{"compound": "YbIn₂Sb₂", "space_group": "P3̄m1, No. 164", "method": "GGA-PBEsol", "conventional cell volume (5 atoms) [Å³]": 149.5, "volume per atom [Å³]": 29.90}
{"compound": "Ta₂B (ditantalum boride)", "space_group": "P3̄m1, No. 164", "method": "GGA-PBEsol", "conventional cell volume (3 atoms) [Å³]": 42.78}
{"compound": "Ti4NbCo5", "space_group": "P4/mmm", "method": "SevenNet-0 (machine-learned potential)", "conventional cell volume [Å³]": 134.5, "number of atoms in the cell": 10, "volume per atom [Å³]": 13.45}
{"compound": "Ni₂PtAg₅", "space_group": "Cmmm, No. 65", "method": "GGA-PBEsol", "conventional cell volume (Z = 2) [Å³]": 237.6}
{"compound": "GaAl₂Bi₃", "space_group": "Imm2, No. 44", "method": "GGA-PBEsol", "conventional cell volume [Å³]": 382.6, "number of formula units Z": 2, "volume per atom [Å³]": 31.88}
{"compound": "Bi₃CuO₆", "space_group": "P2/c, No. 13", "method": "r2SCAN+U", "conventional cell volume (Z = 2) [Å³]": 305.2}
{"compound": "SBr", "space_group": "Aea2, No. 41", "method": "PET-OMat-S+D3(BJ) (machine-learned potential)", "remark": "doubtful: it relaxed to a cell whose proportions differ from the given one's by over 8%", "conventional cell volume (Z = 8) [Å³]": 455.6}
{"compound": "ScCu₄Ag", "space_group": "F4̄3m, No. 216", "method": "r²SCAN", "conventional cell volume (24 atoms) [Å³]": 332.6}